With r2SCAN+rVV10, we obtain for B2CO6Sb [No. 1] a unit cell volume of 980.0 Å³, a number of formula units Z of 8 and a volume per atom of 12.25 Å³. Calculations on C2ScZr [No. 166] with r2SCAN yield a unit cell volume (hexagonal axes) of 155.5 Å³, a number of atoms in the cell of 12 and a volume per atom of 12.96 Å³. With PBEsol, we obtain for AgCuNiBi [F-43m] a unit cell volume (Z = 4) of 265.4 Å³. Calculations on Al2SnTi5 [No. 139] with PBEsol yield a unit cell volume of 265.4 Å³, a number of formula units Z of 2 and a volume per atom of 16.59 Å³. Calculations on CaP2Pd2 [No. 139] with LDA yield a unit cell volume (10 atoms) of 159.2 Å³. With r2SCAN+SOC, we obtain for AgPd5 [No. 12] a unit cell volume of 183.4 Å³ and a number of atoms in the cell of 12. With PBEsol, we obtain for AlGaGd2O6 [No. 8] a unit cell volume of 257.1 Å³ and a number of formula units Z of 2. Calculations on BCo3Hf [No. 221] with r2SCAN yield a unit cell volume of 56.65 Å³ and a number of atoms in the cell of 5. Calculations on FrO3Pa [No. 227] with r2SCAN yield a unit cell volume of 1637 Å³ and a number of atoms in the cell of 80. Calculations on BaN4WZr [No. 11] with PBEsol yield a unit cell volume (14 atoms) of 232.8 Å³ and a volume per atom of 16.63 Å³. With MS2, we obtain for Ba2MoWO6 [Fm-3m] (remark: doubtful: the cell isn't fully relaxed) a unit cell volume of 529.2 Å³, a number of formula units Z of 4 and a volume per atom of 13.23 Å³. With PBEsol, we obtain for Rh3Te4 [No. 12] a unit cell volume of 303.6 Å³, a number of formula units Z of 2 and a volume per atom of 21.68 Å³. Calculations on MgS3Zn2 [No. 119] with PBEsol yield a unit cell volume of 243.5 Å³ and a number of formula units Z of 2. With PBEsol, we obtain for CoMn2NiP2 [No. 31] a unit cell volume of 130.4 Å³ and a number of atoms in the cell of 12. Calculations on Y2IrZn [P4/mmm] with AM05 yield a unit cell volume of 82.46 Å³ and a number of atoms in the cell of 4. Calculations on F12Fe3MgNa4 [No. 229] with PBE+U yield a unit cell volume of 543.6 Å³ and a number of atoms in the cell of 40.